Computed values

FeSn2 in Fddd; DFT (r2SCAN); net moment: 2.3 μB/formula unit
Ir4Fe in R-3m, no. 166; PBEsol+SOC (remark: another spin order may be lower); net moment: 2.53 μB/formula unit
Au4BeCd3 in I4/mmm, no. 139; r2SCAN+rVV10; net moment: 0.00 μB/formula unit
Na2Sc2As2O in I4/mmm; r2SCAN+rVV10; net moment: 0.00 μB/formula unit
ZrMnPt6 in Fm-3m, no. 225; DFT (r2SCAN); net moment: 0.00 μB/formula unit
Na2BaV4O12 in P4/mmm, no. 123; DFT (r2SCAN); net moment: 0.00 μB/formula unit
Na7CuSi8O8N8 in P1, no. 1; r2SCAN+rVV10; net moment: 0.00 μB/formula unit
InAsS4 in P2/m; vdW-DF3-opt2; net moment: 0.00 μB/formula unit
BaGaGe in P3m1, no. 156; DFT (PBEsol); net moment: 0.00 μB/formula unit
Tl2PdSe2 in Cmc21; r2SCAN+rVV10; net moment: 0.00 μB/formula unit
MnTi6TeO16 in Cmm2; r2SCAN+U; net moment: 0.00 μB/formula unit
Na8CaPd in Cmcm, no. 63; DFT (r2SCAN); net moment: 0.00 μB/formula unit
LaIr3Ga2 in P6/mmm, no. 191; DFT (r2SCAN); net moment: 0.00 μB/formula unit
FeOCl-type titanium nitride bromide; rev-vdW-DF2; net moment: 0.00 μB/formula unit
Ni3GeS5 in P6_3mc, no. 186; r2SCAN+rVV10; net moment: 0.00 μB/formula unit
aluminium monoxycarbide in P-6m2, no. 187; DFT (r2SCAN); net moment: 0.00 μB/formula unit